Computed values

- Zn(N3)2 (C2, #5): DFT (r2SCAN) total magnetic moment per atom 0.00 μB/atom
- ZrFeSi (Pnma), transition: Curie: PBE force theorem paramagnetic Curie temperature θp (force theorem) 742 K, magnon bandwidth W (force theorem) 312 meV, Dsw (magnetic force theorem) 495 meV Å²